Computed values

Compound; Symmetry; Functional; Result
trigonal SnGe7C4; P3m1, no. 156; r²SCAN; "unit cell volume 191.4 Å³; number of formula units Z 1"
trigonal IrNiCu2; P3m1, no. 156; PET-OMat-S (machine-learned potential); cell volume (Z = 1) 50.19 Å³
tetragonal Pd2InAs; P4/mmm, no. 123; r²SCAN; unit cell volume (4 atoms) 75.56 Å³
B11 TiCu; -; HSE06; "cell volume V (Z = 2) 56.99 Å³; volume per atom 14.25 Å³"
orthorhombic LiNi2O4; Imma, no. 74; r2SCAN+U; volume of the conventional unit cell (Z = 4) 258.4 Å³
rhombohedral HgGa4As4Se; R3m, no. 160; PET-MAD-S 1.6+D3(BJ) (machine-learned potential); "unit cell volume (hexagonal axes) 707.2 Å³; number of formula units Z 3"
orthorhombic RbVTe3; C2221, no. 20; GGA-PBEsol; "conventional cell volume 613.1 Å³; number of atoms in the cell 20"
tetragonal ordered Sc0.5In0.5N; P4/mmm, no. 123; SevenNet-0 (machine-learned potential); unit cell volume (4 atoms) 49.20 Å³
trigonal Ag2PdBr3Cl3; P31m, no. 157; r²SCAN; "volume of the unit cell 214.4 Å³; number of atoms in the cell 9; volume per atom 23.82 Å³"
tetragonal InIrO; P4/nmm, no. 129; r²SCAN; "volume of the unit cell 92.76 Å³; number of atoms in the cell 6; volume per atom 15.46 Å³"
B2 AlIr; -; CHGNet 0.3.0 (machine-learned potential); "cell volume V 27.45 Å³; number of atoms in the cell 2"
rhombohedral PbSnSeTe; R3m, no. 160; PET-OMAD-S (machine-learned potential); "unit cell volume (hexagonal axes, Z = 3) 356.9 Å³; volume per atom 29.74 Å³"
monoclinic KAg3GaTa3O12; P21/m, no. 11; r²SCAN; "unit cell volume 468.8 Å³; number of atoms in the cell 40; volume per atom 11.72 Å³"
ScAl2BN4; Pm; GGA-PBE; cell volume (Z = 1) 82.62 Å³
trigonal Ti6TaV7S26; P-3, no. 147; r²SCAN; volume of the conventional unit cell (Z = 1) 760.0 Å³
tetragonal Ag2Cd5In4Se12; I-4, no. 82; r2SCAN+rVV10; conventional cell volume (Z = 2) 1300 Å³
triclinic C12H28O4P2S4; P-1, no. 2; r2SCAN+rVV10; "volume of the unit cell 500.5 Å³; number of atoms in the cell 50"
trigonal CuBiSbCl; P3m1, no. 156; LDA; "cell volume V 113.7 Å³; number of formula units Z 1"
tetragonal perovskite barium titanate; -; HSE06; "volume of the unit cell 64.50 Å³; number of atoms in the cell 5"
orthorhombic Cr3WSi8; C222, no. 21; GGA-PBEsol; cell volume (Z = 2) 289.7 Å³
monoclinic Rb2GaNpBr6; P21/c, no. 14; r2SCAN+U; unit cell volume (Z = 2) 754.8 Å³
InAlPSb; Pmm2; revPBE+D3(BJ); "volume of the conventional unit cell 106.3 Å³; number of formula units Z 1"
trigonal Ge2CdBr6; P-31m, no. 162; LDA; "unit cell volume 236.8 Å³; number of atoms in the cell 9"
Ga2PAs; Pmn21; LDA; "volume of the unit cell 167.3 Å³; number of formula units Z 2; volume per atom 20.91 Å³"